Simulation summary

| Crystal | Space group | Functional | Remark | Ratio of bulk modulus to shear modulus | Longitudinal wave speed cL [km/s] | Transverse speed of sound [km/s] | Average speed of sound [km/s] | Debye temperature (ΘD) [K] | Minimum lattice thermal conductivity [W/m-K] |
|---|---|---|---|---|---|---|---|---|---|
| Fe7Ge3 | C2/m | DFT-r2SCAN | metallic, and in good metals electrons carry most of the heat | 2.67 | 5.14 | 2.57 | 2.88 | 369 | 1.1 |
| S4I2O15 | P1 | r2SCAN+rVV10 | - | 1.93 | 3.41 | 1.89 | 2.10 | 259 | 0.68 |
| BaCe2ZnS5 | I4/mcm | DFT-r2SCAN | - | 1.74 | 4.70 | 2.68 | 2.98 | 308 | 0.68 |
| LaCuF6 | R-3 | DFT-r2SCAN | - | 1.57 | 2.98 | 1.75 | 1.94 | 238 | 0.61 |
| Nb2Rh3Pt3 | Pmmm | DFT-r2SCAN | metallic, and in good metals electrons carry most of the heat | 2.06 | 5.52 | 3.00 | 3.34 | 403 | 1.1 |
| Mg2RuH6 | Fm-3m | DFT-r2SCAN | - | 1.42 | 6.63 | 4.00 | 4.42 | 658 | 2.0 |
| Sc8Mg | Fmmm | DFT-r2SCAN | metallic, and in good metals electrons carry most of the heat | 2.05 | 5.57 | 3.03 | 3.37 | 344 | 0.76 |
| Ni12Al4C | P4/mmm | DFT-r2SCAN | metallic, and in good metals electrons carry most of the heat | 2.19 | 6.62 | 3.52 | 3.94 | 530 | 1.6 |
| Sc2Pd3Pt3 | Pmmm | DFT-r2SCAN | metallic, and in good metals electrons carry most of the heat | 2.43 | 4.69 | 2.42 | 2.71 | 322 | 0.84 |
| Fe3Al | P4/mmm | DFT-r2SCAN | metallic, and in good metals electrons carry most of the heat | 3.36 | 5.65 | 2.61 | 2.94 | 380 | 1.1 |
| Pt3Ge | C2/m | DFT-r2SCAN | metallic, and in good metals electrons carry most of the heat | 4.12 | 3.97 | 1.70 | 1.92 | 230 | 0.66 |
| Zr2CuZn | P4/mmm | DFT-r2SCAN | metallic, and in good metals electrons carry most of the heat | 4.29 | 4.62 | 1.95 | 2.20 | 251 | 0.70 |
| Y2Co3IrP4 | P-4m2 | DFT-r2SCAN | metallic, and in good metals electrons carry most of the heat | 1.80 | 6.16 | 3.48 | 3.87 | 476 | 1.2 |
| MnIr3 | I4/mmm | DFT-r2SCAN | metallic, and in good metals electrons carry most of the heat | 1.70 | 5.21 | 2.99 | 3.32 | 411 | 1.1 |
| Sc4Ni7Ge6 | Im-3m | DFT-r2SCAN | metallic, and in good metals electrons carry most of the heat | 2.00 | 5.74 | 3.15 | 3.51 | 430 | 1.1 |
| Ba2GaBiAs | P21/m | r2SCAN+rVV10 | metallic, and in good metals electrons carry most of the heat | 1.94 | 2.63 | 1.46 | 1.62 | 147 | 0.29 |
| ZrIrSn | P-62m | DFT-r2SCAN | metallic, and in good metals electrons carry most of the heat | 2.50 | 4.79 | 2.44 | 2.74 | 304 | 0.75 |
| DyAl3 | Pm-3m | DFT-r2SCAN | metallic, and in good metals electrons carry most of the heat | 1.16 | 5.83 | 3.69 | 4.06 | 453 | 1.0 |
| Rb2LiAlAs2 | Ibam | r2SCAN+rVV10 | - | 1.65 | 3.62 | 2.09 | 2.32 | 233 | 0.49 |
| BaZn2Si2O7 | Cmcm | DFT-r2SCAN | - | 3.26 | 5.63 | 2.63 | 2.96 | 365 | 1.0 |
| K6Na15Tl18H | Pm-3 | DFT-r2SCAN | - | 1.40 | 2.45 | 1.49 | 1.64 | 157 | 0.31 |
| Bi4SiTe7 | P-3m1 | r2SCAN+rVV10 | - | 1.51 | 2.85 | 1.69 | 1.87 | 173 | 0.34 |
| La3Pt4Zn7 | C2/m | DFT-r2SCAN | metallic, and in good metals electrons carry most of the heat | 4.05 | 3.56 | 1.53 | 1.73 | 193 | 0.52 |
| SrRh6Sn3Si | P-6m2 | DFT-r2SCAN | metallic, and in good metals electrons carry most of the heat | 2.23 | 5.15 | 2.73 | 3.05 | 351 | 0.88 |
| Sr2AgZn3 | Cm | DFT-r2SCAN | metallic, and in good metals electrons carry most of the heat | 2.57 | 3.35 | 1.70 | 1.90 | 197 | 0.45 |
| MgZr2Pd2 | P4/mbm | DFT-r2SCAN | metallic, and in good metals electrons carry most of the heat | 2.91 | 4.99 | 2.42 | 2.72 | 302 | 0.76 |
| MgCo8 | I4/mmm | DFT-r2SCAN | metallic, and in good metals electrons carry most of the heat | 2.14 | 5.94 | 3.18 | 3.56 | 470 | 1.4 |
| Ba2ZnIn2 | C2/m | DFT-r2SCAN | metallic, and in good metals electrons carry most of the heat | 1.85 | 2.91 | 1.63 | 1.81 | 167 | 0.33 |
| Bi3V16O32 | P1 | r2SCAN+U | - | 2.35 | 6.53 | 3.40 | 3.81 | 503 | 1.5 |
| CaCr6S8 | R-3 | DFT-r2SCAN | - | 1.85 | 5.18 | 2.90 | 3.23 | 365 | 0.88 |
| GeNb3S6 | P6322 | DFT-r2SCAN | metallic, and in good metals electrons carry most of the heat | 1.36 | 5.43 | 3.31 | 3.66 | 402 | 0.92 |
| C38H24Co2N6O10 | P-1 | r2SCAN+rVV10 | - | 2.67 | 4.89 | 2.44 | 2.74 | 383 | 1.2 |